| crystal | space group | method | resistivity times mean free path along worst axis [×10⁻¹⁶ Ω m²] |
|---|---|---|---|
| Ti4W2In3C3 | C2/c | r2SCAN | 48.4 |